Rb2CdZn2GeTe6 (space group P212121); r2SCAN meta-GGA; phononic thermal conductivity κ<sub>ph</sub> parallel to the crystallographic a axis at 300 K from the BTE at the r2SCAN level 0.42 W/m·K; κ<sub>L</sub> along b at 300 K (r2SCAN, phonon BTE) 0.45 W/m·K; phonon thermal conductivity along the c axis at 300 K from r2SCAN Boltzmann transport calculations 0.68 W/m·K; cutoff MFP giving half of the total lattice thermal conductivity at 300 K by the BTE with the r2SCAN meta-GGA 18.3 nm; isotopically pure average lattice thermal conductivity at 300 K (r2SCAN, BTE) 0.52 W/m·K; four-phonon scattering fraction for heat-carrying modes at 300 K from the Boltzmann transport equation with r2SCAN 9.4 %